Computed values

According to r2SCAN meta-GGA, Mg$_5$Se$_4$S in R$\bar{3}$m has a magnetic moment of 0.00 μB/formula unit.